- La8Al3Ge9 (C2/m): r²SCAN average Bader charge of La 1.34 e, average Bader charge of Al 0.40 e, average Bader charge of Ge -1.33 e
- (001) SrPdPt surface (Imma), outermost layer half a layer of Pd, subsurface Sr: r²SCAN E_vac − EF 3.10 eV
- D011 NiAl3: r2SCAN+DMFT at 600 K with a fixed double counting, paramagnetic DMFT bandgap Eg in the PM phase 0.0 eV, DMFT mass enhancement 1.04, γ_DMFT per f.u. 2.4 mJ/(mol K²), largest equal-time local moment ⟨m_z²⟩^(1/2) from dynamical mean-field theory (DMFT) 0.91 μ_B, maximum persistent local magnetic moment along one axis in the paramagnetic state (DMFT) 0.00 μ_B; vs measured: band gap = 0 eV (metallic, no gap)
- YAuS2 (P63/mmc): r2SCAN and r2SCAN+rVV10 (remark: has imaginary modes) highest polar LO phonon frequency 400 cm-1
- ZnAlAsTe (R3m): HSE06 calculated minimum direct band gap 1.88 eV
- BaPtAl4Ge2 (R-3m): r²SCAN Im ε_inter at ħω = 0.5 eV 24, Im ε_inter at ħω = 0.75 eV 17, Im ε_inter at ħω = 1 eV 10, Im ε_inter at ħω = 1.25 eV 12, Im ε_inter at ħω = 1.5 eV 17, Im ε_inter at ħω = 2 eV 19
- Cs2K2ZnP2 (R-3m), -0.75% biaxial strain in the (11-20) plane: PBEsol mean atomic volume 36.8 A^3/atom
- Y4PdAu3 (Pmm2): r²SCAN (remark: metallic, and in good metals electrons carry most of the heat) ratio of bulk modulus to shear modulus 3.73, vl 3.61 km/s, sound velocity vT (shear mode) 1.60 km/s, mean sound speed 1.81 km/s, characteristic Debye temperature Θ 188 K, minimum lattice thermal conductivity 0.46 W/mK
- zinc-blende InP, As hopping between interstitial positions, q=+1: RPA+ on HSE06's orbitals (remark: The lowest form's or the saddle's largest moves, in the smaller cell and then in HSE06, add up to over 0.8 Å, so HSE06's value is less sure) migration energy barrier for 3D percolation 0.63 eV
- Zr2CoPtCu2Sn2 (P-4m2): PBEsol mean atomic volume 16.2 A^3/atom
- RbSc(AsO4)F (Pna21): HSE06 calculated electronic band gap 6.28 eV
- Y4GaTe2S (P2/m): r2SCAN+rVV10 Im ε_inter at ħω = 0.5 eV 9.5, Im ε_inter at ħω = 0.75 eV 15, Im ε_inter at ħω = 1 eV 18, Im ε_inter at ħω = 1.25 eV 13, Im ε_inter at ħω = 1.5 eV 12, Im ε_inter at ħω = 2 eV 7.8